When MgH2 (P42/mnm) is measured, the standard entropy is 31.09 J/(mol K) (298.15 K). PET-OMAD-S (machine-learned potential) predicts that α-MgH2 (P42/mnm) has a S at 298.15 K of 32.61 J/(mol K).
r²SCAN predicts that WC-type MoN (P$\bar{6}$m2) has a C$_{V}$ at 50 K of 4.0 J/(mol K), a C$_{V}$ at 100 K of 15.6 J/(mol K), a C$_{V}$ at 200 K of 32.2 J/(mol K), a C$_{V}$ at 298 K of 40.2 J/(mol K), a C$_{V}$ at 600 K of 47.0 J/(mol K) and a C$_{V}$ at 1000 K of 48.8 J/(mol K).
PBEsol+DMFT gives V3Mn2Al2 (R-3m) an electronic heat capacity coefficient of 27.503 mJ/(mol K²).
r²SCAN gives Au$_{2}$Cu (C2/m) an energy above the convex hull of 17 meV/atom, a crystal binding energy relative to isolated atoms of 3.61 eV/atom, a DOS at E$_{F}$ of 0.26 per eV per atom, a band-structure Sommerfeld coefficient γ$_{band}$ of 1.86 mJ/(mol K²), a mass per unit volume of 16.26 g/cm3 and a formation enthalpy with spin-orbit coupling of -0.035 eV/atom.
r²SCAN gives Ag$_{3}$TiZn$_{4}$ (P4/mmm) an energy above the convex hull of 43 meV/atom, a crystal binding energy relative to isolated atoms of 2.49 eV/atom, a DOS at E$_{F}$ of 0.32 per eV per atom, a band-structure Sommerfeld coefficient γ$_{band}$ of 6.08 mJ/(mol K²) and a mass per unit volume of 8.47 g/cm3.
r²SCAN predicts that LaMg$_{2}$Sc (Fm$\bar{3}$m) has an energy above the convex hull of 47 meV/atom, a crystal binding energy relative to isolated atoms of 2.91 eV/atom, a DOS at E$_{F}$ of 1.13 per eV per atom, a band-structure Sommerfeld coefficient γ$_{band}$ of 10.68 mJ/(mol K²) and a mass per unit volume of 3.54 g/cm3.
PBEsol, harmonic, at constant volume gives YTa3N6 (P21/m) an isochoric heat capacity at T = 298 K from harmonic lattice dynamics (DFT-PBEsol) of 184 J/(mol K).
PBEsol+DMFT predicts that CoTe (P63/mmc) has an electronic heat capacity coefficient of 5.948 mJ/(mol K²).
r²SCAN predicts that Co$_{2}$Ir$_{2}$Rh (P$\bar{3}$m1) has an energy above the convex hull of 45 meV/atom, a crystal binding energy relative to isolated atoms of 5.80 eV/atom, a DOS at E$_{F}$ of 0.99 per eV per atom, a band-structure Sommerfeld coefficient γ$_{band}$ of 11.65 mJ/(mol K²), a mass per unit volume of 15.53 g/cm3 and a formation enthalpy with spin-orbit coupling of 0.018 eV/atom.
r2SCAN+rVV10 predicts that Zn2GaCr3Te8 (R-3m) has a vibrational entropy at 50 K of 73 J/(mol K), a vibrational entropy at 100 K of 207 J/(mol K), a vibrational entropy at 200 K of 407 J/(mol K), a vibrational entropy at 298 K of 538 J/(mol K), a vibrational entropy at 600 K of 777 J/(mol K) and a vibrational entropy at 1000 K of 953 J/(mol K).
PBEsol+DMFT gives Hf3VFe4 (P4/mmm) an electronic heat capacity coefficient of 26.712 mJ/(mol K²).
r2SCAN, harmonic predicts that Ga$_{2}$Ho (P6/mmm) (element: Ga) has an ω$_{upper}$/ω$_{lower}$ of the lowest phonon gap (r2SCAN, 1 if none) of 1, a zero-point energy E$_{ZP}$ from r2SCAN phonons of 25.6 meV/atom, a DFT (r2SCAN) vibrational entropy at T = 298 K of 118.2 J/(mol K), an average vibrational frequency of Ga (r2SCAN) of 161 cm⁻¹, a ⟨F⟩_Ga (r²SCAN) of 134 N/m and a square root of the one-axis MSD of gallium atoms at 0 K calculated with the r²SCAN functional of 0.0458 Å.